Simulation summary

CsScS2 (P63/mmc, #194) / PET-MAD-S 1.6 (machine-learned potential) / volume of the unit cell 207.2 Å³ / number of formula units Z 2 / volume per atom 25.90 Å³
In2AlSb3 (Cmcm, #63) / r²SCAN (remark: doubtful: it relaxed to a cell whose proportions differ from the given one's by over 8%) / volume of the unit cell 641.7 Å³ / number of formula units Z 4
Sc5ZrCu4 (P4/mmm) / r²SCAN / volume of the conventional unit cell 183.2 Å³ / number of atoms in the cell 10
AgCu8 (I4/mmm) / PET-OMat-S (machine-learned potential) / unit cell volume (Z = 2) 224.9 Å³
K6ScHf2Te6Cl3 (P-31m, #162) / r2SCAN+rVV10 / unit cell volume 550.1 Å³ / number of formula units Z 1 / volume per atom 30.56 Å³
FeGa3 (P42/mnm) / rVV10 / unit cell volume 264.3 Å³ / number of formula units Z 4 / volume per atom 16.52 Å³
SrCaF4 (R-3m, #166) / PET-MAD-S 1.6 (machine-learned potential) / volume of the conventional unit cell (hexagonal axes) 267.5 Å³ / number of formula units Z 3
Pb4STe3 (Pm, #6) / GGA-PBEsol / volume of the unit cell 252.7 Å³ / number of formula units Z 1
Cu4ClI3 (Cm, #8) / GFN1-xTB (tight binding) / cell volume V 439.5 Å³ / number of formula units Z 2
Mn8CoNiPt6 (Cmcm, #63) / r²SCAN / unit-cell volume 899.8 Å³ / number of atoms in the cell 64
NaAl2S3I (Cm, #8) / GGA-PBEsol / cell volume (Z = 2) 366.3 Å³ / volume per atom 26.17 Å³
Sc2TlPAs2 (P-6m2) / GGA-PBEsol / conventional cell volume 160.0 Å³ / number of formula units Z 1 / volume per atom 26.66 Å³
In2S2Te (I41md) / PET-OMAD-S (machine-learned potential) / cell volume 617.8 Å³ / number of atoms in the cell 20 / volume per atom 30.89 Å³
AlCrO3 (R3c, #161) / GGA-PBE / conventional cell volume (hexagonal axes) 280.2 Å³ / number of formula units Z 6
NbMo2 (P-3m1, #164) / GGA-PBEsol / unit-cell volume 95.62 Å³ / number of formula units Z 2
InCl (Cmcm, #63) / LDA / unit-cell volume 209.3 Å³ / number of formula units Z 4
In5N3P2 (R3m, #160) / r²SCAN / conventional cell volume (hexagonal axes, Z = 3) 577.9 Å³
NbMo2Ir (Ama2, #40) / r²SCAN / volume of the unit cell (16 atoms) 254.1 Å³ / volume per atom 15.88 Å³
YRhPtZn (F-43m) / r²SCAN / cell volume 272.5 Å³ / number of formula units Z 4 / volume per atom 17.03 Å³
Na6MgS4 (P63mc, #186) / r²SCAN / volume of the conventional unit cell (Z = 2) 486.4 Å³
β-PbO2 / SCAN+rVV10 / unit cell volume (6 atoms) 84.08 Å³
SnO (Cmcm, #63) / GGA-PBE / cell volume (8 atoms) 159.1 Å³
BaSrCu2As2 (P-3m1, #164) / GGA-PBEsol / unit cell volume (6 atoms) 137.2 Å³
B20 FeGe / GGA-PBE / volume of the unit cell (Z = 4) 101.4 Å³